Computed values

NbVB₂ [P-1] by rVV10 => N(E) within ~0.4 eV of EF 0.311 states/eV per atom
LaNiCN [P4/nmm] by r²SCAN => net spin moment 0.00 μ_B/atom
ZrNbO₄(1 0 0) surface [I4₁md], O termination above ZrNbO₂ by r²SCAN => E_surf 0.87 J/m²
Sc3Co2Ga [P4/mmm] by WC => N(E) within ~0.2 eV of EF 0.504 states/eV per atom, spin polarization ratio near the Fermi energy 32.44 %, maximum atom-resolved spin moment 0.666 μ_B
MnRhTiS₄ [Cm] by r²SCAN => mean atomic volume 17.2 Å³ per atom
La2Cu3Ga [Imm2] by r²SCAN => imaginary part of the interband dielectric function at 0.5 eV 109, imaginary part of the interband dielectric function at 0.75 eV 70, imaginary part of the interband dielectric function at 1 eV 46, imaginary part of the interband dielectric function at 1.25 eV 27, imaginary part of the interband dielectric function at 1.5 eV 19, imaginary part of the interband dielectric function at 2 eV 13
β-GaS [P63/mmc] by B3LYP (remark: it relaxed far from the starting structure) => ΔEf -0.80 eV atom⁻¹ [observed: formation enthalpy -209.3 kJ/mol (298 K)]
CsUVO6 [P21/c] by r²SCAN + spin-orbit coupling => spin splitting ΔEVB 0.00 meV, valence-band spin-splitting coefficient α 0.00 eV Å, SOC-induced conduction-band spin splitting 0.00 meV, conduction-band spin-splitting coefficient α 0.00 eV Å